Computed values

Boltzmann equation in r2SCAN+U, with V's mass set to 24.3 run on Mg5VO6 [C2/m], temperature: 300, mass of: V, mass: 24.3 (remark: without scattering by spins) finished: lattice thermal conductivity along b at 300 K by the Boltzmann equation in r2SCAN+U, with one element's mass changed = 33.33 W/(m K), lattice thermal conductivity along c at 300 K by the Boltzmann equation in r2SCAN+U, with one element's mass changed = 37.92 W/(m K)